[HSE06 hybrid DFT] In3Cu2 (#164): volume of the conventional unit cell (5 atoms) = 98.66 Å³
[r2SCAN+rVV10] NdPrO2Br2 (#99): volume of the conventional unit cell (Z = 1) = 123.2 Å³
[r2SCAN+rVV10] Cd2Bi2Se5 (#164): volume of the conventional unit cell (9 atoms) = 259.4 Å³
[r2SCAN meta-GGA] Ga8CoLi2 (#123): volume of the conventional unit cell = 171.3 Å³, number of atoms in the cell = 11, volume per atom = 15.57 Å³
[r2SCAN+rVV10] Mo2ThGe2C (#127): volume of the conventional unit cell (Z = 2) = 199.2 Å³
[MACE-MPA-0 (machine-learned potential)] potassium hexahydridoplatinate (#225): volume of the conventional unit cell = 539.8 Å³, number of formula units Z = 4
[r2SCAN+U] NbFeBr6 (#5): volume of the conventional unit cell (Z = 2) = 498.1 Å³
[r2SCAN meta-GGA] Ti3NbC4 (Cmmm): volume of the conventional unit cell = 166.9 Å³, number of formula units Z = 2
[r2SCAN+rVV10] Bi2O3 (P-421c): volume of the conventional unit cell (20 atoms) = 334.6 Å³
[r2SCAN meta-GGA] In3MgSr (#119): volume of the conventional unit cell (Z = 2) = 279.8 Å³
[DFT (PBE)] K3OCl (R-3c): volume of the conventional unit cell (hexagonal axes, 30 atoms) = 842.1 Å³
[TPSS] tetragonal perovskite BTO: volume of the conventional unit cell = 65.01 Å³, number of formula units Z = 1, volume per atom = 13.00 Å³